Within r²SCAN, Ce2Ru5Ge4 (Fmmm) is found to have a total spin moment of 1.9 μB/formula unit.

Sr2ZnO3 (Imm2) was studied in r²SCAN, where its M_tot per f.u. equals 0.00 μ_B.

LuSc(BO3)2 (R-3c) was studied in GGA-PBE, where its net moment per formula unit equals 0.00 μB.

Within SCAN, MnAuP (P-62m) (remark: another spin order may be lower) is found to have a net moment of 4.17 μB/formula unit.

MoZr2Se6 (C2/m) was studied in r²SCAN (remark: not the ground state), where its total magnetic moment equals 2.03 μB/formula unit.

Within r²SCAN, MgHfZn2 (P3) (remark: the magnetic order is undecided) is found to have a magnetic moment of 0.87 μB/formula unit.

Within r²SCAN, BaAuSn (Imm2) is found to have a magnetic moment per formula unit of 0.00 μB.

Within r2SCAN+rVV10, LiScSe2 (Cmmm) is found to have a M_tot per f.u. of 0.00 μ_B.